Simulation summary

scandium rhodium nickel boride ScRh₂NiB (P4/mmm), -3% biaxial strain in the (110) plane | r2SCAN | ε⊥ (normal to the (110) plane) 2.794 %